2H-silicon carbide, boron incorporated on the silicon sublattice (B_Si) by the study of a defect (r²SCAN, against HSE06's band edges) → defect formation energy at mid-gap under the most favorable growth conditions 1.31 eV